At the PET-OMAD-S (machine-learned potential) level, YScIn2N4 (yttrium scandium indium nitride) in C2/m, monoclinic shows a unit cell volume (16 atoms) of 201.9 Å³ and a volume per atom of 12.62 Å³.
According to HSE06, intermetallic TiNiGa in I4mm, tetragonal has a unit cell volume (6 atoms) of 81.32 Å³.
According to PBEsol, RbSO2F in P21/m has a unit cell volume (10 atoms) of 191.0 Å³ and a volume per atom of 19.10 Å³.
At the MACE-MPA-0 (machine-learned potential) level, Cu4Mn2SiGeS8 in Pm shows a unit cell volume of 305.3 Å³ and a number of formula units Z of 1.